{"compound": "SiAs4Se8", "space_group": "F-43m", "method": "r2SCAN+rVV10", "average phonon frequency of the Si atoms [1/cm]": 331, "average phonon frequency of the As atoms [1/cm]": 132, "average phonon frequency of the Se atoms [1/cm]": 132}